With r2SCAN+rVV10, we obtain for C<sub>5</sub>H<sub>4</sub>N<sub>2</sub>O<sub>5</sub>Pb (P2<sub>1</sub>/c) an exfoliation energy of the unrelaxed monolayer of 40.1 meV/Å^2, an interlayer distance in the bulk crystal of 3.15 angstrom and a shortest distance between atoms in adjacent layers of 1.64 angstrom.